Calculated properties

Calculations on LuNi4Sn [F-43m] with r2SCAN yield a G of 58.8 GPa, an elastic modulus (E) of 157 GPa, a Poisson ratio (ν) of 0.33, a theoretical density of 10.6 g/cm³, a hydrostatic bulk modulus of 159 GPa and a universal anisotropy index A^U of 0.22.
Calculations on Rb₄Fe₂S₅ [P1̄] with r2SCAN+rVV10 yield a G of 9.4 GPa, an elastic modulus (E) of 24.5 GPa, a Poisson ratio (ν) of 0.30, a theoretical density of 3.29 g/cm³, a hydrostatic bulk modulus of 18.9 GPa and a universal anisotropy index A^U of 2.7.
With r2SCAN+rVV10, we obtain for RbK₃Na₂As₂ [P3m1] a G of 11.3 GPa, an elastic modulus (E) of 28.1 GPa, a Poisson ratio (ν) of 0.24, a theoretical density of 2.54 g/cm³, a hydrostatic bulk modulus of 17.8 GPa and a universal anisotropy index A^U of 0.11.
With r2SCAN, we obtain for Ca2Cu2Zn [C2/c] a G of 20.9 GPa, an elastic modulus (E) of 55.3 GPa, a Poisson ratio (ν) of 0.32, a theoretical density of 4.39 g/cm³, a hydrostatic bulk modulus of 51.2 GPa and a universal anisotropy index A^U of 0.61.